Simulation summary

Within r2SCAN with HSE06 band edges, the point defect Si(As) in As2BaO8Zn2 (P21/c) (4e Wyckoff site, (x, y, z) = (0.06, 0.09, 0.74)) (remark: further charges may be stable) is found to have an emission width at 300 K (electron capture at charge 0) of 0.72 eV.

TiNi2 (Fd-3m) (+1.6% uniaxial strain along [001]) was studied in PET-OMAD-S (machine-learned potential), where its lowest optical phonon at the zone centre (negative if imaginary) equals 28.59 cm⁻¹.

Cu2IrO5 (C2/c) was studied in r²SCAN, where its plasma frequency equals 1.09 eV, its rms Fermi velocity equals 1.11 ×10⁵ m/s, its resistivity times mean free path equals 48.6 ×10⁻¹⁶ Ω m², its lowest plasma frequency equals 0.86 eV, its highest plasma frequency equals 1.32 eV and its resistivity times mean free path along best axis equals 33.2 ×10⁻¹⁶ Ω m².

Within r²SCAN, CGeHfNb (P-3m1) is found to have a states at Fermi level with spin-orbit coupling of 0.36 per eV per atom.

Holes in As2Se2S (C2/m) was studied in r2SCAN+SOC (remark: The undoped crystal's own electrons and holes change the coefficient by 10 μV/K or more up to 10¹⁹ per cm³ at 900 K, and the second set's often at heavier doping and lower temperature too. Those values hang on the gap, and on giving electrons and holes the same relaxation time. r2SCAN usually makes a gap too narrow. HSE06 gives these bands a gap of 1.18 eV), where its highest power factor over relaxation time (300 K) equals 14 ×10¹⁰ W/(m K² s), its highest power factor over relaxation time (600 K) equals 28 ×10¹⁰ W/(m K² s) and its highest power factor over relaxation time (900 K) equals 41 ×10¹⁰ W/(m K² s).

Within r²SCAN, MgSO4 (anhydrous magnesium sulfate) (Cmcm) is found to have a mean Bader basin volume (Mg) of 4.8 Å³, a mean Bader basin volume (S) of 3.4 Å³ and a mean Bader basin volume (O) of 14.5 Å³.

Within r²SCAN, C2Sc4SiSn (P-6m2) is found to have a mean Bader basin volume (Sc) of 10.6 Å³, a mean Bader basin volume (Sn) of 32.8 Å³, a mean Bader basin volume (Si) of 28.0 Å³ and a mean Bader basin volume (C) of 17.7 Å³.

Within r2SCAN+rVV10, C19H16N2OS (P1) is found to have a calculated band gap of 2.01 eV.